Computed values

According to DFT (r2SCAN), FeNi6Rh (P-6m2) (remark: metallic, and in good metals electrons carry most of the heat) has a bulk-to-shear modulus ratio of 2.57, a longitudinal acoustic velocity of 5.90 km/s, a transverse sound velocity of 2.98 km/s, a Debye sound velocity v$_{D}$ of 3.35 km/s, a T$_{D}$ of 445 K and a minimum lattice contribution to the thermal conductivity of 1.3 W m⁻¹ K⁻¹.

At the DFT (r2SCAN) level, chalcopyrite Ga$_{2}$AsP (#122) shows a ΔE$_{f}$ of -0.49 eV per atom.

According to rMS-RPBEl, Nb1 Ni2 (#191) has a computed energy gap of 0.00 eV.

At the a dielectric-dependent hybrid with spin–orbit coupling level, KNbO3/LaAl0.25Sc0.75O3 on K0.5Na0.5TaO3(001) shows a ΔE$_{v}$ (first layer relative to the second layer) of -0.015 eV, a computed band gap of the first layer of 2.956 eV and a computed band gap of the second layer of 6.293 eV.

At the hybrid DFT (HSE06) level, Co1 Sc4 (#87) shows a volume per atom of 20.9 Å^3/atom.

At the r2SCAN shifted to the HSE06 gap level, Cu1 Mg1 O12 P3 Ti1 (#161) shows an ordinary refractive index at 589 nm of 2.32 and a refractive index along the c axis at 589 nm of 2.33.

At the DFT (r2SCAN) level, Ag1 Al6 Ga5 (#12) shows an average Bader charge of Ag of -0.71 e, an average Bader charge of Ga of -0.46 e and an average Bader charge of Al of 0.51 e.

According to hybrid DFT (HSE06), MgSn2S3 (Pnma) has a computed minimum direct band gap of 2.13 eV, a computed E$_{g}$^SOC of 2.06 eV, a mass per unit volume of 3.79 g cm⁻³ and an energy above the convex hull of competing phases of 111 meV/atom.

According to DFT (r2SCAN), Ag1 Au1 Ba1 Mg2 (100) (#107) (8.9-Å-thick slab) has a N(E) within ~0.2 eV of E$_{F}$ of 0.570 states/eV per atom.

At the r2SCAN+rVV10 level, FrMgSb (P4/nmm) shows a ΔE$_{hull}$ of 0.0 meV/atom, a mass per unit volume of 5.55 g cm⁻³ and a formation energy with SOC of -0.719 eV per atom.

At the DFT-LDA level, Ba1 Ga1 Pd2 (#166) shows a N(E) within ~0.2 eV of E$_{F}$ of 0.473 states/eV per atom and a mean Fermi speed of 5.225 10⁵ m/s.

At the DFT (r2SCAN) level, Ca1 Sc5 Se6 (#12) shows an ε″ (interband, 0.5 eV) of 58, an ε″ (interband, 0.75 eV) of 11, an ε″ (interband, 1 eV) of 4.5, an ε″ (interband, 1.25 eV) of 2.9, an ε″ (interband, 1.5 eV) of 2.5 and an ε″ (interband, 2 eV) of 1.8.

At the PBEsol+DMFT level, Co3Pt6Cu2Ni (C2/m) shows a maximum long-time d-shell magnetic moment in the paramagnetic phase of 1.704 μ_B and a max. instantaneous d moment of 1.925 μ_B.

At the r2SCAN+rVV10 level, zinc germanium tungsten oxide glass (Zn$_{0.54}$Ge$_{0.3}$W$_{0.16}$O$_{1.62}$) (remark: a learned potential made the glass) shows a dens. of 5.44 g cm⁻³.

According to DFT (r2SCAN), Al13 In3 S21 (#8) has an elastic modulus c$_{46}$ of 1.7 GPa.

According to hybrid DFT (HSE06), a film, in (110) orientation, of Ba3 Ga2 (approx. thickness 12 Å, Eu instead of the outermost Ba) has a net magnetic moment μ of 0.76 μ_B/atom.